At the r2SCAN+rVV10 with HSE06 band edges level, a film of AlAs(110) on InGaAs2(100) [zincblende (110)], coincidence cell 2 (remark: not checked against measurements) shows a valence band step from InGaAs2 to AlAs of -0.83 eV and a conduction band step from InGaAs2 to AlAs of 0.59 eV.
At the r2SCAN level, monoclinic sodium thulium scandium selenide (Na3TmSc2Se6) (No. 12) (remark: 4f levels left out) shows a theoretical energy band gap of 1.8 eV.
At the r2SCAN-L level, Pd3InSn2 (P63/mmc) (remark: doubtful: it includes the strain energy of another functional's geometry) shows an E_form of -0.4 eV/atom.
According to r2SCAN, orthorhombic intermetallic Sc2Rh3Pd3 (No. 47) has an electric field gradient V_zz at Sc of 0.35 ×10²¹ V/m², an EFG asymmetry parameter η at the Sc site of 0.73, an absolute value of eQV_zz/h at the scandium nucleus of 1.87 MHz and a Sc NQR frequency ν_NQR (highest line) of 0.379 MHz.
At the r2SCAN with HSE06 band edges level, a missing gallium atom in monoclinic gallium aluminum nitride (GaAl3N4) (No. 8) (in the growth that favours it most) shows a formation energy at the VBM for charge state +3 of 4.68 eV, a formation energy at the VBM for charge state +2 of 6.08 eV, a formation energy at the VBM for charge state 0 of 7.09 eV, a formation energy at the VBM for charge state -1 of 9.13 eV, a formation energy at the VBM for charge state -2 of 11.60 eV and a formation energy at the VBM for charge state -3 of 14.83 eV.
According to G₀W₀@r2SCAN, wurtzite ZnS (No. 186) (start: r²SCAN) has a smallest vertical quasi-particle gap at the G₀W₀ level with an r²SCAN reference of 3.77 eV and a difference between the direct and fundamental band gaps (G0W0 from r2SCAN) of 0.00 eV. Experimentally, ZnS (P63mc) has a band gap of 3.91 eV (2H, 2 K, gap at Gamma).
At the r2SCAN level, monoclinic Sr2Ti6O11N2 (No. 8) shows an E_hull of 41 meV/atom, a cohesive energy per atom of 6.53 eV/atom and a crystal density of 4.23 g cm⁻³.
According to HSE06+SOC, n-type carriers in orthorhombic scandium tantalum cobalt antimonide (ScTaCo2Sb2) (No. 31) has a (PF/τ)_max (300 K) of 16 ×10¹⁰ W/(m K² s), a (PF/τ)_max (600 K) of 41 ×10¹⁰ W/(m K² s) and a (PF/τ)_max (900 K) of 64 ×10¹⁰ W/(m K² s).
According to r2SCAN, tetragonal intermetallic Ti4MoAu3 (No. 123) has a net spin moment of 0.3 Bohr magnetons per atom.
At the r2SCAN+rVV10 level, triclinic C10H10N4O8U (No. 2) shows a density of states effective mass for electrons of 36 m_0, a conduction-band effective DOS at 300 K of 5.5e+21 cm^-3, an energy separation between the two lowest conduction bands of 0.00 eV, a valence-band hole effective mass of 8.2 m_0, a DOS effective mass m*_DOS (holes) of 12 m_0 and a valence band effective density of states N_v at 300 K of 1.1e+21 cm^-3.
At the r2SCAN+rVV10 level, Cu3Al(001) on RbI(100) (remark: this method failed a lab check: work of separation) shows a work of separation of 0.412 J/m².
According to r2SCAN, the (10-11) surface of Mg3Au (P-3c1) (ending in half a plane of MgAu over Mg) has a surface relaxation Δz of the outer Mg atoms (relative to the slab center, outward positive) of -0.21 angstrom and a surface relaxation Δz of the outer Au atoms (relative to the slab center, outward positive) of -0.33 angstrom.
According to PBEsol, orthorhombic calcium yttrium carbide (CaYC4) (No. 65) (+1% uniaxial strain along [001]) has a theoretical energy band gap of 0.0 eV.
According to HSE06, the arsenic-nitrogen pair (As_Si–N_O) in alpha-quartz SiO2 (No. 154) has an E(+/0) - E_VBM of 1.58 eV and an E_CBM - E(+/0) of 6.20 eV.
According to r2SCAN+U, monoclinic lead yttrium cobalt oxide (PbY2CoO6) (No. 14) has a cell volume per atom of 13 Å3/atom.
At the r2SCAN+rVV10 shifted to the HSE06 gap level, monoclinic cesium bismuth copper chloride (Cs4Bi2CuCl12) (No. 12) shows a static refractive index n(0) of 1.97, an ε_inf of 3.86, an index of refraction n for 589 nm light of 2.27, a double refraction at long wavelengths of 0.181, a refractive-index anisotropy at 589 nm of 1.006 and a lowest photon energy with direct absorption coefficient α_dir ≥ 1 μm⁻¹ of 1.96 eV.
According to r2SCAN+rVV10, ε-MoO3 (at 600 K) has an a-axis lattice thermal conductivity of 5.9 W m⁻¹ K⁻¹, a lattice thermal conductivity along the b axis of 6.9 W m⁻¹ K⁻¹ and a LTC along the c-axis of 1.8 W m⁻¹ K⁻¹.
According to r2SCAN+rVV10 and r2SCAN, orthorhombic PbIBr (No. 62) has a main Raman peak position of 57 cm-1, a percent area of the most intense Raman band of 40, a scattering efficiency of the strongest Raman-active phonon of 2700 ×10⁻⁹ per cm per sr, a Raman efficiency summed over all modes of 6900 ×10⁻⁹ per cm per sr and an average electronic permittivity ε_el of 6.44.
At the r2SCAN level, cubic iron tin antimonide (Fe4SnSb12) (No. 204) shows an average Bader volume of Fe of 13.5 Å³, an average Bader volume of Sn of 25.4 Å³ and an average Bader volume of Sb of 26.3 Å³.
According to r2SCAN+U, orthorhombic nickel manganese iridium oxide (Ni2MnIrO8) (No. 65) has a net spin moment of 0.1 Bohr magnetons per atom.
At the r2SCAN level, tetragonal yttrium gallium germanide (Y2GaGe2) (No. 127) shows a smallest germanium–germanium separation d_min of 2.50 angstrom, a minimum gallium–germanium bond distance d_min of 2.85 angstrom and a minimum yttrium–germanium bond distance d_min of 2.90 angstrom.
At the MGGAC level, trigonal Mg2Hg2SSe3 (No. 156) shows a theoretical energy band gap of 1.3 eV.
According to HSE06, tetragonal intermetallic Nb7Mo (No. 139) (remark: doubtful: it includes the strain energy of another functional's geometry) has an E_form of 0.0 eV/atom.
According to r2SCAN, Ni5B2 (C2/c) has a Bader partial charge averaged over Ni sites of 0.09 e and a Bader partial charge averaged over B sites of -0.23 e.